Computed values

formula, symmetry, theory, result
Zr4TiZn3, No. 123, r²SCAN, unscreened plasma frequency 2.37 eV; root-mean-square Fermi velocity 2.51 ×10⁵ m/s; bulk resistivity × electron mean free path 23.4 ×10⁻¹⁶ Ω m²; minimum plasma energy ħω_p 1.84 eV; maximum plasma energy ħω_p 2.60 eV; ρ_0λ along the best axis 19.8 ×10⁻¹⁶ Ω m²
Cu2AlCrO4, No. 164, r2SCAN+U, mean atomic volume 10 Å3/atom